Calculated properties

Task: estimate the DFT-PBEsol result for ZrTi3Ni4In2Sb2 in C2.
Answer: unit cell volume (24 atoms) 415.3 Å³ and volume per atom 17.30 Å³

Q: What does DFT (r2SCAN) give for ScNbNi6 in P63/mmc?
A: The unit cell volume is 193.8 Å³ and the number of formula units Z is 2.

Task: estimate the DFT (r2SCAN) result for stillwellite-type strontium boroarsenate.
Answer: unit cell volume 299.5 Å³ and number of atoms in the cell 24

Q: What does DFT (r2SCAN) give for Cd2ZnSe2Te in Imm2?
A: The unit cell volume (Z = 2) is 344.5 Å³.